First-principles data

EuTi2Ir2 [I4/mmm] by DFT (PBEsol) → conventional cell volume 191.9 Å³, number of atoms in the cell 10
Pt2InGa [P4/mmm] by HSE06 hybrid DFT → conventional cell volume (4 atoms) 64.97 Å³, volume per atom 16.24 Å³
MnAl5 [P-62m, no. 189] by DFT (PBEsol) → conventional cell volume (Z = 1) 84.72 Å³
Ru2Nb3N5 [R-3m] by r2SCAN meta-GGA → conventional cell volume (hexagonal axes, 30 atoms) 310.2 Å³, volume per atom 10.34 Å³
ordered Na0.5Li0.5Nb2O5 [C2/m, no. 12] by DFT (PBEsol) → conventional cell volume 386.3 Å³, number of atoms in the cell 32, volume per atom 12.07 Å³
C13H17Cl2N5O2Pt [P-1, no. 2] by r²SCAN+rVV10 → conventional cell volume (80 atoms) 822.4 Å³
ScGaN2 [P4/mmm] by DFT-LDA → conventional cell volume 40.88 Å³, number of formula units Z 1, volume per atom 10.22 Å³
FeOCl·2H2O [P1, no. 1] by r2SCAN meta-GGA → conventional cell volume 95.40 Å³, number of atoms in the cell 9, volume per atom 10.60 Å³
Hf3SnS8 [P2, no. 3] by MS-B86bl → conventional cell volume (12 atoms) 268.3 Å³, volume per atom 22.36 Å³
TlY2CuS4 [Cmcm, no. 63] by r²SCAN+rVV10 → conventional cell volume (Z = 4) 723.8 Å³
Mg8Ni5PdCu2 [P2/m, no. 10] by r2SCAN meta-GGA → conventional cell volume 229.4 Å³, number of formula units Z 1
LuZr3N4 [Pm-3m, no. 221] by DFT-LDA → conventional cell volume (Z = 1) 94.08 Å³, volume per atom 11.76 Å³
WZ indium(III) phosphide by PBE+D3(BJ) → conventional cell volume (Z = 2) 102.3 Å³
LiTcO4 [P-1] by r2SCAN meta-GGA → conventional cell volume 509.4 Å³, number of atoms in the cell 36
CrRh2Pt3 [Cm, no. 8] by PET-OMat-S (machine-learned potential) → conventional cell volume 174.0 Å³, number of formula units Z 2, volume per atom 14.50 Å³
CdHgZnSe3 [Imm2] by WC → conventional cell volume 316.8 Å³, number of atoms in the cell 12
TaSi4C3Ge2 [R3m, no. 160] by optB88-vdW → conventional cell volume (hexagonal axes) 442.6 Å³, number of atoms in the cell 30, volume per atom 14.75 Å³
CuGePTe [R3m, no. 160] by PET-OMAD-S (machine-learned potential) → conventional cell volume (hexagonal axes, Z = 3) 273.6 Å³
Sr2SnS3F2 [Pnma, no. 62] by BEEF-vdW → conventional cell volume (32 atoms) 708.2 Å³
L12 FePt3 [Pm-3m] by r2SCAN meta-GGA (remark: not the ground state) → conventional cell volume (Z = 1) 58.90 Å³
UMnC2 [Pnma, no. 62] by DFT (PBE) → conventional cell volume 182.1 Å³, number of formula units Z 4
Sr5CaO6 [C2/m, no. 12] by r2SCAN meta-GGA → conventional cell volume 398.4 Å³, number of formula units Z 2, volume per atom 16.60 Å³
UAgSb2 [P4/nmm, no. 129] by DFT-LDA → conventional cell volume (8 atoms) 179.5 Å³, volume per atom 22.44 Å³
KAg2PS4 [I-42m, no. 121] by PBE+D3 → conventional cell volume 351.0 Å³, number of atoms in the cell 16, volume per atom 21.94 Å³